compound	case	method	result
hafnon (hafnium(IV) silicate)	hole transport	r²SCAN with spin–orbit coupling	Seebeck coefficient at 600 K (doping 1e+18 per cm³) 746 μV/K; Seebeck coefficient at 600 K (doping 1e+19 per cm³) 548 μV/K; Seebeck coefficient at 600 K (doping 1e+20 per cm³) 353 μV/K; Seebeck coefficient at 600 K (doping 1e+21 per cm³) 181 μV/K
rhombohedral TlBiTe2 (0001) grown on rhombohedral Al2O3 (0001)	-	r²SCAN+rVV10 with HSE06 band edges	valence offset (film less substrate) 2.16 eV; conduction offset (film less substrate) -5.84 eV